[DFT (r2SCAN)] NbRhGa₂ (space group P4/mmm): 450 nm reflectance = 45 %, 550 nm reflectance = 54 %, 633 nm reflectance = 53 %, 650 nm reflectance = 53 %